At the r2SCAN level, Cr6Al2GaB6 (space group C2/m) shows a unit cell volume (Z = 2) of 280.2 Å³.
At the r2SCAN level, Al2TeS (space group R-3m) shows a unit cell volume (hexagonal axes) of 251.1 Å³ and a number of formula units Z of 3.
At the r2SCAN level, Na2GeTeO6 (space group P-31c) shows a unit cell volume of 243.2 Å³ and a number of atoms in the cell of 20.
According to SCAN+rVV10, K2CaCdBi2 (space group P-4m2) has a unit cell volume (6 atoms) of 212.0 Å³ and a volume per atom of 35.34 Å³.
At the r2SCAN level, Mg2SiN3 (space group Cmc2_1) shows a unit cell volume (Z = 4) of 273.8 Å³.
According to r2SCAN+rVV10, ScHO (space group P63mc) has a unit cell volume of 58.92 Å³ and a number of atoms in the cell of 6.
At the r2SCAN+U level, Tl2CdCoF6 (space group R-3m) shows a unit cell volume (hexagonal axes, Z = 3) of 465.9 Å³.
According to r2SCAN+U, AlVO4 (space group Cmm2) has a unit cell volume of 112.8 Å³ and a number of atoms in the cell of 12.
At the SCAN level, CTiO4 (space group Cmmm) shows a unit cell volume of 97.56 Å³ and a number of formula units Z of 2.
At the SevenNet-0 (machine-learned potential) level, Pb3Zr2TiO9 (space group P3m1) shows a unit cell volume (Z = 1) of 216.5 Å³.
According to r2SCAN+D3(BJ), SbSBr (space group Pnma) has a unit cell volume of 321.5 Å³, a number of atoms in the cell of 12 and a volume per atom of 26.80 Å³.
According to PET-OMAD-S (machine-learned potential), Cd3TeS2 (space group Cmc2_1) has a unit cell volume of 660.8 Å³, a number of atoms in the cell of 24 and a volume per atom of 27.53 Å³.
According to HSE06, LiPdP (space group F-43m) has a unit cell volume (12 atoms) of 175.8 Å³ and a volume per atom of 14.65 Å³.
At the r2SCAN level, Ba2OTe (space group P4/nmm) shows a unit cell volume (8 atoms) of 258.8 Å³ and a volume per atom of 32.35 Å³.
According to PET-OMAD-S (machine-learned potential), Zr2Pd2InAs (space group I-42d) has a unit cell volume of 477.4 Å³, a number of atoms in the cell of 24 and a volume per atom of 19.89 Å³.
At the PET-OMat-S (machine-learned potential) level, D03 Fe3Ni shows a unit cell volume (Z = 4) of 183.8 Å³.